{"formula": "MgNiSn", "sg": "F-43m", "xc": "r²SCAN", "mass per unit volume [g/cc]": 6.01, "cohesive energy of the solid [eV/atom]": 3.46, "D(EF) [per eV per atom]": 0.50}
{"formula": "NaBiTi2O6", "sg": "P4mm", "xc": "r²SCAN+rVV10", "mass per unit volume [g/cc]": 5.75, "cohesive energy of the solid [eV/atom]": 5.75, "observed": "Na0.5Bi0.5TiO3 (alloy, rhombohedral perovskite, R3c): density = 6.01 g/cm³ (ceramic, X-ray density, powder XRD Rietveld)"}
{"formula": "MgIr", "sg": "Pm-3m", "xc": "r²SCAN", "mass per unit volume [g/cc]": 12.19, "cohesive energy of the solid [eV/atom]": 4.71, "D(EF) [per eV per atom]": 0.75}
{"formula": "TlMnO3", "sg": "Pnma", "xc": "r²SCAN", "mass per unit volume [g/cc]": 9.06, "cohesive energy of the solid [eV/atom]": 4.19, "D(EF) [per eV per atom]": 0.156}
{"formula": "ordered Hf1.5Ti0.5Ni", "sg": "Fmm2", "xc": "GGA-PBE", "mass per unit volume [g/cc]": 11.22, "cohesive energy of the solid [eV/atom]": 5.98, "D(EF) [per eV per atom]": 1.02}
{"formula": "PrAuBi2", "sg": "P4/nmm", "xc": "r²SCAN+rVV10", "mass per unit volume [g/cc]": 11.58, "E_compound − E_competing phases [meV atom⁻¹]": 53, "D(EF) [per eV per atom]": 0.29}
{"formula": "TiMo5Pt2", "sg": "P-4m2", "xc": "r²SCAN", "mass per unit volume [g/cc]": 12.27, "avg. NN distance rNN [Å]": 2.541, "unit-cell parameter a [Å]": 4.984, "lattice constant c [Å]": 5.001, "mean Ti-site bond distance (CN = 14) [Å]": 2.899}
{"formula": "Rb2LiLuF6", "sg": "Fm-3m", "xc": "r²SCAN", "mass per unit volume [g/cc]": 5.09, "E_compound − E_competing phases [meV atom⁻¹]": 15, "cohesive energy of the solid [eV/atom]": 4.83}
{"formula": "HfW2O8", "sg": "P-3m1", "xc": "GGA-PBE", "mass per unit volume [g/cc]": 5.64, "E_compound − E_competing phases [meV atom⁻¹]": -1, "cohesive energy of the solid [eV/atom]": 6.91}
{"formula": "KMgP", "sg": "P-6m2", "xc": "r²SCAN", "mass per unit volume [g/cc]": 1.86, "cohesive energy of the solid [eV/atom]": 2.62}
{"formula": "ScAl3O3N2", "sg": "R3m", "xc": "GGA-PBE", "mass per unit volume [g/cc]": 3.50, "E_compound − E_competing phases [meV atom⁻¹]": 34, "cohesive energy of the solid [eV/atom]": 6.20}
{"formula": "CsPd3Pb2", "sg": "P-3m1", "xc": "r²SCAN+rVV10", "mass per unit volume [g/cc]": 9.00, "E_compound − E_competing phases [meV atom⁻¹]": 45, "cohesive energy of the solid [eV/atom]": 3.70, "D(EF) [per eV per atom]": 0.33}
{"formula": "Pb2Si2Ge3C", "sg": "Fmm2", "xc": "GGA-PBEsol", "mass per unit volume [g/cc]": 6.504, "avg. NN distance rNN [Å]": 2.204, "unit-cell parameter a [Å]": 7.287, "b-axis lattice constant [Å]": 8.126, "lattice constant c [Å]": 12.08, "average distance between Ge and its 4 nearest neighbours [Å]": 2.595}
{"formula": "Ruddlesden-Popper Sr3Fe2O6", "sg": "I4/mmm", "xc": "HSE", "mass per unit volume [g/cc]": 5.16}
{"formula": "Cs2O", "sg": "Pnma", "xc": "r²SCAN", "mass per unit volume [g/cc]": 5.03, "cohesive energy of the solid [eV/atom]": 2.46, "observed": "Cs2O (CdI2 type): cohesive energy = 173 kcal/mol; Cs2O (hexagonal, R-3m): density = 4.65 g/cm³ (298 K)"}
{"formula": "MnTeBr6", "sg": "R3", "xc": "r²SCAN+U+rVV10", "mass per unit volume [g/cc]": 4.44, "E_compound − E_competing phases [meV atom⁻¹]": 9}
{"formula": "Hg2(CN)Cl", "sg": "P4mm", "xc": "r²SCAN+rVV10", "mass per unit volume [g/cc]": 5.64, "E_compound − E_competing phases [meV atom⁻¹]": 460, "cohesive energy of the solid [eV/atom]": 2.91}
{"formula": "Mo2B", "sg": "I4/m", "xc": "r²SCAN", "mass per unit volume [g/cc]": 9.20, "E_compound − E_competing phases [meV atom⁻¹]": 17, "D(EF) [per eV per atom]": 0.68, "observed": "Mo2B (tetragonal, I4/mcm): density = 9.26 g/cm³"}
{"formula": "Hf(AsO4)Cl", "sg": "P4/n", "xc": "r²SCAN", "mass per unit volume [g/cc]": 5.02, "E_compound − E_competing phases [meV atom⁻¹]": 33, "cohesive energy of the solid [eV/atom]": 5.37}
{"formula": "SrAl2As2", "sg": "R-3m", "xc": "r²SCAN", "mass per unit volume [g/cc]": 3.90, "E_compound − E_competing phases [meV atom⁻¹]": 48, "cohesive energy of the solid [eV/atom]": 3.76}
{"formula": "RhVO4", "sg": "C2/m", "xc": "r²SCAN", "mass per unit volume [g/cc]": 5.90, "cohesive energy of the solid [eV/atom]": 5.39, "D(EF) [per eV per atom]": 0.289}
{"formula": "Cs3NiO2(O2)", "sg": "P-1", "xc": "r²SCAN+U", "mass per unit volume [g/cc]": 4.79, "E_compound − E_competing phases [meV atom⁻¹]": 34}
{"formula": "CsWAsO6", "sg": "P4_122", "xc": "r²SCAN", "mass per unit volume [g/cc]": 6.61, "E_compound − E_competing phases [meV atom⁻¹]": 11, "cohesive energy of the solid [eV/atom]": 5.15}
{"formula": "Ca2AlMoO6", "sg": "P2_1/c", "xc": "r²SCAN+U", "mass per unit volume [g/cc]": 4.55, "E_compound − E_competing phases [meV atom⁻¹]": 8}